Calculated properties

r2SCAN run on tetragonal AuBaSn3 (space group I4mm), 119Sn Mössbauer parameters finished: ⟨δ⟩ relative to CaSnO3 or SnO2 = 2.26 mm/s